Simulation summary

With r2SCAN shifted to the HSE06 gap+SOC, we obtain for BiPS4 in Ibca a n(0) of 2.84, a high-frequency dielectric constant of 8.08, a refractive index n (λ = 589 nm) of 3.44, a long-wavelength Δn of 0.061, a Δn(589 nm) of 0.203 and a direct absorption onset at α = 1 μm⁻¹ of 1.99 eV.

Calculations on MgP4 in P21/c with WC yield a median optical transition energy of 4.141 eV.

Calculations on HgCd2SeS2 in Cmc21 with r2SCAN+rVV10 and r2SCAN yield an electron Fröhlich coupling constant of 0.474, an electron polaron binding energy Ep of 12 meV, an electron polaron effective mass of 0.10 m0, a hole Fröhlich coupling constant of 1.33, a binding energy E_pol of a hole polaron of 33 meV and a polaron-renormalized hole effective mass of 1.0 m0.

Calculations on a La_{Zr}-Mg_{Hf} pair in ordered Hf0.5Zr0.5O2 in Pc (modeled as an ordered alloy) with PBE0 (remark: the host may rearrange around La_Zr–Mg_Hf(+1); the host may rearrange around La_Zr–Mg_Hf(0)) yield a (+1/0) level relative to the valence band maximum of 1.05 eV.

With G₀W₀@r2SCAN (with r2SCAN's spin-orbit coupling added), we obtain for Sb2TeSe2 in P-3m1 a calculated spin-orbit-corrected G0W0 minimum direct gap of 0.70 eV and a calculated Eg,dir − Eg (G0W0+SOC) of 0.00 eV.

With DFT (r2SCAN), we obtain for Li2Mo3S4 in P1 a 4d orbital population per Mo atom (occupied states) of 5.2, a molybdenum 4d band centre (filled states only, valence band top at zero) of -2.54 eV, a 3p orbital population per S atom (occupied states) of 4.7 and a sulfur 3p band centre (filled states only, valence band top at zero) of -3.95 eV.

Calculations on CaCu2F8 in I422 with DFT (r2SCAN) yield a ΔE_hull of 75 meV/atom, a cohesive energy of 3.83 eV/atom and a density ρ of 3.65 g/cm3.

Calculations on Pca21 ZrO2(100) on Pm-3m K3OI(100) with r2SCAN+rVV10 with HSE06 band edges yield a VBO (film relative to the substrate) of -1.21 eV and a CBO (film relative to the substrate) of 1.94 eV.

Calculations on CrI3 in C2/m with r2SCAN+U+rVV10 yield a monolayer total magnetic moment of 3 μB per formula unit, a layer thickness d (between outermost atomic centres) of 3.15 Å, a strain ε of the layer when freed from the bulk of 0.0 %, a layer-to-layer distance in the crystal of 6.67 Å and a shortest interlayer contact distance d_min of 4.14 Å.

With DFT (r2SCAN), we obtain for Y4Pd3Ga16 in P4/mmm an average QTAIM atomic volume of Y of 15.5 Å³, an average QTAIM atomic volume of Pd of 20.0 Å³ and an average QTAIM atomic volume of Ga of 18.6 Å³.

With DFT (r2SCAN), we obtain for Ti6CuZn5 in Cmmm a C11 of 221 GPa, a C12 of 41.6 GPa, a C13 of 107 GPa, a C22 of 221 GPa, a C23 of 106 GPa and a C33 of 133 GPa.

Calculations on BaSiF6 in R-3m with hybrid DFT (HSE06) yield a calculated minimum direct energy gap of 10.16 eV and a calculated fundamental gap including spin–orbit effects of 10.17 eV.